First-principles data

We ran r²SCAN on MgIn8Ga2 in Cmmm and found that its interband contribution to ε_2 at 3 eV is 4.9 and its interband contribution to ε_2 at 5 eV is 1.2.

When Ti5Pd5Pt2 in C2/m is calculated with r²SCAN, the interband contribution to ε_2 at 0.5 eV is 85, the interband contribution to ε_2 at 0.75 eV is 51, the interband contribution to ε_2 at 1 eV is 37, the interband contribution to ε_2 at 1.25 eV is 32, the interband contribution to ε_2 at 1.5 eV is 29 and the interband contribution to ε_2 at 2 eV is 23.

We ran r²SCAN on SrAlSi in P63/mmc and found that its interband contribution to ε_2 at 3 eV is 11 and its interband contribution to ε_2 at 5 eV is 6.5.

We ran r²SCAN on Cu3Au12Zn in P4/mmm and found that its interband contribution to ε_2 at 0.5 eV is 145, its interband contribution to ε_2 at 0.75 eV is 34, its interband contribution to ε_2 at 1 eV is 14, its interband contribution to ε_2 at 1.25 eV is 7.5, its interband contribution to ε_2 at 1.5 eV is 4.1 and its interband contribution to ε_2 at 2 eV is 4.0.

We ran r²SCAN on Pd3Pt2Ag in P4/mmm and found that its interband contribution to ε_2 at 0.5 eV is 119, its interband contribution to ε_2 at 0.75 eV is 74, its interband contribution to ε_2 at 1 eV is 47, its interband contribution to ε_2 at 1.25 eV is 36, its interband contribution to ε_2 at 1.5 eV is 28 and its interband contribution to ε_2 at 2 eV is 18.

We ran r²SCAN on KPdF6 in R-3m and found that its interband contribution to ε_2 at 3 eV is 0.50 and its interband contribution to ε_2 at 5 eV is 3.5.

We ran r²SCAN on YVSi in P4/nmm and found that its interband contribution to ε_2 at 0.5 eV is 21, its interband contribution to ε_2 at 0.75 eV is 22, its interband contribution to ε_2 at 1 eV is 21, its interband contribution to ε_2 at 1.25 eV is 22, its interband contribution to ε_2 at 1.5 eV is 21 and its interband contribution to ε_2 at 2 eV is 21.

We ran r²SCAN on Mg2Au3Zn in P4/mmm and found that its interband contribution to ε_2 at 3 eV is 3.4 and its interband contribution to ε_2 at 5 eV is 3.0.

We ran r²SCAN on Y8Ge3PS4 in R-3m and found that its interband contribution to ε_2 at 0.5 eV is 4.3, its interband contribution to ε_2 at 0.75 eV is 5.8, its interband contribution to ε_2 at 1 eV is 6.6, its interband contribution to ε_2 at 1.25 eV is 9.5, its interband contribution to ε_2 at 1.5 eV is 11 and its interband contribution to ε_2 at 2 eV is 9.4.

We ran r²SCAN on tetragonal dimolybdenum boride and found that its interband contribution to ε_2 at 0.5 eV is 58, its interband contribution to ε_2 at 0.75 eV is 31, its interband contribution to ε_2 at 1 eV is 27, its interband contribution to ε_2 at 1.25 eV is 29, its interband contribution to ε_2 at 1.5 eV is 26 and its interband contribution to ε_2 at 2 eV is 27.

We ran r²SCAN on ordered Ba0.5Ca0.5AuAl in P-3m1 and found that its interband contribution to ε_2 at 0.5 eV is 27, its interband contribution to ε_2 at 0.75 eV is 16, its interband contribution to ε_2 at 1 eV is 18, its interband contribution to ε_2 at 1.25 eV is 23, its interband contribution to ε_2 at 1.5 eV is 29 and its interband contribution to ε_2 at 2 eV is 17.

We ran r²SCAN on FeCo6 in R-3m and found that its interband contribution to ε_2 at 3 eV is 18 and its interband contribution to ε_2 at 5 eV is 4.4.